DFT results

| Formula | Symmetry | Case | Theory | Remark | Result |
|---|---|---|---|---|---|
| YScN$_{2}$ (110) | P4/mmm | 7.0 Å thin film | PW91 | doubtful: it includes the strain energy of another functional's geometry | surface energy σ 0.92 J/m^2 |
| HfMoCN | P3m1 | - | r2SCAN | - | formation energy per atom -0.70 eV per atom |
| SnGeSeTe | Pmc2$_{1}$ | isolated sheet, N = 3 layers | rev-vdW-DF2 | doubtful | cleaving energy 0.48 J/m^2 |
| AlBP$_{2}$ | P$\bar{4}$m2 | - | PBEsol | - | crystallographic density D$_{x}$ 2.637 g cm⁻³; average nearest-neighbor distance 2.110 angstrom; a 3.469 angstrom; unit-cell edge length c 5.218 angstrom; mean Al-site bond distance (CN = 4) 2.313 angstrom |